First-principles data

DFT (PBEsol) gives LaPtSbO₆ (P312) (remark: doubtful) an electron effective mass m* of 1.51 mₑ.
rev-vdW-DF2 gives CaThI4Br2 (C2) an electron effective mass m* of 1.38 mₑ.
r2SCAN meta-GGA gives double perovskite Sr₂AlTaO₆ (Fm3̄m) an electron effective mass m* of 0.84 mₑ.
r²SCAN+U predicts that RaNi₄O₈ (R3̄m) has an electron effective mass m* of 3.20 mₑ.
r²SCAN+rVV10 predicts that FrK₅Br₆ (C2/m) has an electron effective mass m* of 0.38 mₑ.
r²SCAN+rVV10 gives RbBe2Br5 (C2) an electron effective mass m* of 0.38 mₑ.
r2SCAN meta-GGA gives MgZn7O8 (P3m1) an electron effective mass m* of 0.24 mₑ.
DFT (PBEsol) predicts that MgTiCl₆ (P3̄) has an electron effective mass m* of 2.77 mₑ.
r²SCAN+rVV10 gives TlYCl₄ (C2/c) an electron effective mass m* of 1.50 mₑ.
r2SCAN meta-GGA predicts that RbLiCN₂ (P2/c) has an electron effective mass m* of 0.87 mₑ.
r2SCAN meta-GGA gives SrThF₆ (Fm3̄m) an electron effective mass m* of 0.67 mₑ.
r2SCAN meta-GGA gives Li₃SbO₃ (I4̄3m) an electron effective mass m* of 1.80 mₑ.
r²SCAN+rVV10 predicts that C16H26NiO2S4 (P-1) has an electron effective mass m* of 13.00 mₑ.
r²SCAN+rVV10 predicts that C₁₆H₄N₄Cl₄ (P1̄) has an electron effective mass m* of 4.10 mₑ.
r²SCAN+rVV10 predicts that Tl₃Y₂SbS₆ (C2/m) has an electron effective mass m* of 0.26 mₑ.
r²SCAN+U predicts that Na2Li2MnO4 (C2/m) has an electron effective mass m* of 2.90 mₑ.
r2SCAN meta-GGA predicts that RbSr₂CdF₈ (Pmmm) has an electron effective mass m* of 36.00 mₑ.
r²SCAN+rVV10 gives KOsOCl₄ (C2/m) an electron effective mass m* of 8.10 mₑ.
r²SCAN+U gives CoCm2(SO4)2(TeO3)2 (P-1) an electron effective mass m* of 26.00 mₑ.
r2SCAN meta-GGA gives Ba2Sb2O5 (Pnma) an electron effective mass m* of 0.69 mₑ.
HSE06 hybrid DFT gives La₅V₃O₇Se₆ (Pmmn) an electron effective mass m* of 20.00 mₑ.
HSE06 hybrid DFT predicts that Ac2O3 (P-3m1) (-3% biaxial strain in the (0001) plane) has an electron effective mass m* of 0.31 mₑ.
DFT (PBEsol) gives Ag2CuPS4 (Aem2) an electron effective mass m* of 0.19 mₑ.
r2SCAN meta-GGA predicts that Tl₂CuAsCl₆ (Fm3̄m) has an electron effective mass m* of 0.38 mₑ.